Calculated properties

| Formula | Symmetry | Theory | Cell volume (Z = 2) [Å³] | Volume per atom [Å³] |
|---|---|---|---|---|
| Ni5Co2Sn | I4/mmm | r2SCAN meta-GGA | 186.2 | 11.63 |